Computed values

At the r2SCAN level, KTlMnSnI$_6$ (space group R3) shows an orientationally averaged effective hole mass (harmonic average) of 0.489 m_0 and a largest atomic spin magnetic moment of 4.470 Bohr magnetons.

According to PBEsol, Mg$_2$CdSnO$_4$ (space group Imm2) has an orientationally averaged effective hole mass (harmonic average) of 0.443 m_0.

According to PBEsol+U, RbNiO$_6$I (space group P312) (remark: doubtful) has an orientationally averaged effective hole mass (harmonic average) of 3.941 m_0.

At the r2SCAN level, Ag2SbAlS4 (space group I-4) shows an orientationally averaged effective hole mass (harmonic average) of 0.731 m_0.